Calculated properties

AgCe2Cs3Se6 in No. 12 / r2SCAN+rVV10 / electrons per atom (filled shells, Cs 5p) 6.0 / band centre from the valence band top (filled shells, Cs 5p) -8.47 eV / electrons per atom (filled shells, Ag 4d) 9.9 / band centre from the valence band top (filled shells, Ag 4d) -2.69 eV / electrons per atom (filled shells, Ce 5d) 2.1 / electrons per atom (filled shells, Ce 4f) 1.0
RaAmP2O8 in No. 15 / r²SCAN / electrons per atom (filled shells, O 2p) 5.0 / band centre from the valence band top (filled shells, O 2p) -2.81 eV
LaNi2Ga5 in Immm / r²SCAN / electrons per atom (filled shells, La 5d) 2.1 / band centre from the Fermi level (filled shells, La 5d) -2.71 eV / electrons per atom (filled shells, La 4f) 0.2 / band centre from the Fermi level (filled shells, La 4f) -1.59 eV / electrons per atom (filled shells, Ni 3d) 8.9 / band centre from the Fermi level (filled shells, Ni 3d) -2.35 eV
TlSc3B in No. 221 / r²SCAN / electrons per atom (filled shells, Sc 3d) 1.7 / band centre from the Fermi level (filled shells, Sc 3d) -1.20 eV / electrons per atom (filled shells, Tl 6s) 1.4 / band centre from the Fermi level (filled shells, Tl 6s) -6.28 eV / electrons per atom (filled shells, Tl 6p) 2.9 / band centre from the Fermi level (filled shells, Tl 6p) -1.06 eV
SrLa4Ag5 in P4/mmm / r²SCAN / electrons per atom (filled shells, La 5d) 2.3 / band centre from the Fermi level (filled shells, La 5d) -1.71 eV / electrons per atom (filled shells, La 4f) 0.1 / band centre from the Fermi level (filled shells, La 4f) -1.53 eV / electrons per atom (filled shells, Ag 4d) 9.8 / band centre from the Fermi level (filled shells, Ag 4d) -5.02 eV
Ga3RhLa3Si2 in No. 189 / r²SCAN / electrons per atom (filled shells, La 5d) 2.2 / band centre from the Fermi level (filled shells, La 5d) -2.56 eV / electrons per atom (filled shells, La 4f) 0.2 / band centre from the Fermi level (filled shells, La 4f) -1.89 eV / electrons per atom (filled shells, Rh 4d) 8.2 / band centre from the Fermi level (filled shells, Rh 4d) -2.64 eV
Hf3PbNa2O8 in No. 160 / r²SCAN / electrons per atom (filled shells, O 2p) 5.0 / band centre from the valence band top (filled shells, O 2p) -2.74 eV
Sn4Pd4Sr in No. 87 / r²SCAN / electrons per atom (filled shells, Pd 4d) 9.4 / band centre from the Fermi level (filled shells, Pd 4d) -3.77 eV / electrons per atom (filled shells, Sn 5s) 1.4 / band centre from the Fermi level (filled shells, Sn 5s) -8.06 eV / electrons per atom (filled shells, Sn 5p) 2.8 / band centre from the Fermi level (filled shells, Sn 5p) -3.58 eV
AlTiHf2 in No. 123 / r²SCAN / electrons per atom (filled shells, Hf 5d) 3.2 / band centre from the Fermi level (filled shells, Hf 5d) -1.76 eV / electrons per atom (filled shells, Ti 3d) 2.8 / band centre from the Fermi level (filled shells, Ti 3d) -1.29 eV / electrons per atom (filled shells, Al 3p) 2.4 / band centre from the Fermi level (filled shells, Al 3p) -2.63 eV
PuFr3F7 in No. 8 / r2SCAN+U / electrons per atom (filled shells, Pu 6d) 1.2 / band centre from the valence band top (filled shells, Pu 6d) -3.36 eV / electrons per atom (filled shells, Pu 5f) 4.6 / band centre from the valence band top (filled shells, Pu 5f) -1.06 eV / electrons per atom (filled shells, F 2p) 5.6 / band centre from the valence band top (filled shells, F 2p) -2.42 eV
SnAu2K2S4 in No. 2 / r2SCAN+rVV10 / electrons per atom (filled shells, K 3p) 6.0 / band centre from the valence band top (filled shells, K 3p) -13.21 eV / electrons per atom (filled shells, Au 5d) 9.6 / band centre from the valence band top (filled shells, Au 5d) -2.88 eV / electrons per atom (filled shells, Sn 5s) 1.2 / band centre from the valence band top (filled shells, Sn 5s) -8.27 eV
Au4Ba7P in No. 8 / r²SCAN / electrons per atom (filled shells, Ba 5p) 6.0 / band centre from the Fermi level (filled shells, Ba 5p) -14.38 eV / electrons per atom (filled shells, Au 5d) 9.9 / band centre from the Fermi level (filled shells, Au 5d) -4.69 eV / electrons per atom (filled shells, P 3p) 5.0 / band centre from the Fermi level (filled shells, P 3p) -1.89 eV
ZnAgCaGe2 in No. 119 / r²SCAN / electrons per atom (filled shells, Ge 4p) 3.7 / band centre from the Fermi level (filled shells, Ge 4p) -3.17 eV
BaPdP2O7 in Pnma / r²SCAN / electrons per atom (filled shells, O 2p) 5.0 / band centre from the valence band top (filled shells, O 2p) -4.83 eV
RbNa5I6 in C2/m / r2SCAN+rVV10 / electrons per atom (filled shells, Rb 4p) 6.0 / band centre from the valence band top (filled shells, Rb 4p) -9.41 eV / electrons per atom (filled shells, I 5p) 5.7 / band centre from the valence band top (filled shells, I 5p) -0.90 eV
C8H14O12Zn in No. 2 / r2SCAN+rVV10 / electrons per atom (filled shells, O 2p) 4.8 / band centre from the valence band top (filled shells, O 2p) -3.35 eV
Ga2KCsI8 in No. 148 / r2SCAN+rVV10 / electrons per atom (filled shells, Ga 4p) 1.8 / electrons per atom (filled shells, I 5p) 5.3 / band centre from the valence band top (filled shells, I 5p) -1.17 eV
PbLiKS2 in No. 12 / r2SCAN+rVV10 / electrons per atom (filled shells, K 3p) 6.0 / band centre from the valence band top (filled shells, K 3p) -13.31 eV / electrons per atom (filled shells, Pb 6s) 1.8 / band centre from the valence band top (filled shells, Pb 6s) -6.83 eV / electrons per atom (filled shells, Pb 6p) 1.7 / electrons per atom (filled shells, S 3p) 5.0
Cs3PmTm2S6 in C2/m / r2SCAN+rVV10 / electrons per atom (filled shells, Cs 5p) 5.9 / band centre from the valence band top (filled shells, Cs 5p) -8.02 eV / electrons per atom (filled shells, Pm 5d) 1.8 / electrons per atom (filled shells, Tm 5d) 1.8 / electrons per atom (filled shells, S 3p) 4.9 / band centre from the valence band top (filled shells, S 3p) -1.39 eV
HgC4N2H4Br2 in Imma / r2SCAN+rVV10 / electrons per atom (filled shells, Hg 5d) 10 / band centre from the valence band top (filled shells, Hg 5d) -5.61 eV / electrons per atom (filled shells, C 2p) 2.5 / band centre from the valence band top (filled shells, C 2p) -5.42 eV / electrons per atom (filled shells, N 2p) 2.9 / band centre from the valence band top (filled shells, N 2p) -4.84 eV
CoPbRbCl5 in No. 15 / r2SCAN+U+rVV10 / electrons per atom (filled shells, Rb 4p) 6.0 / band centre from the valence band top (filled shells, Rb 4p) -9.19 eV / electrons per atom (filled shells, Pb 6s) 2.0 / band centre from the valence band top (filled shells, Pb 6s) -5.95 eV / electrons per atom (filled shells, Pb 6p) 1.2 / electrons per atom (filled shells, Co 3d) 7.2
In2Ba13 in No. 2 / r²SCAN / electrons per atom (filled shells, Ba 5p) 6.0 / band centre from the Fermi level (filled shells, Ba 5p) -14.68 eV / electrons per atom (filled shells, In 5s) 1.7 / band centre from the Fermi level (filled shells, In 5s) -4.93 eV / electrons per atom (filled shells, In 5p) 3.5 / band centre from the Fermi level (filled shells, In 5p) -0.81 eV
ScCuCsTe3 in No. 11 / r2SCAN+rVV10 / electrons per atom (filled shells, Cs 5p) 6.0 / band centre from the Fermi level (filled shells, Cs 5p) -8.74 eV / electrons per atom (filled shells, Cu 3d) 9.7 / band centre from the Fermi level (filled shells, Cu 3d) -2.43 eV / electrons per atom (filled shells, Sc 3d) 1.7 / band centre from the Fermi level (filled shells, Sc 3d) -1.87 eV
CoNi2IrAl4 in R-3m / r²SCAN / electrons per atom (filled shells, Co 3d) 8.0 / band centre from the Fermi level (filled shells, Co 3d) -2.54 eV / electrons per atom (filled shells, Ni 3d) 8.9 / band centre from the Fermi level (filled shells, Ni 3d) -2.79 eV / electrons per atom (filled shells, Ir 5d) 8.3 / band centre from the Fermi level (filled shells, Ir 5d) -3.97 eV